Calculations on PbSn3Te4 [Cmmm] with r²SCAN+rVV10 (remark: In frozen waves, with the same functional and other k-points, the mode nearest to the one at 48i cm⁻¹ lies at 33i, so that frequency is doubtful; In frozen waves, with the same functional and other k-points, the mode nearest to the one at 47i cm⁻¹ lies at 33i, so that frequency is doubtful) yield a K of 46 GPa.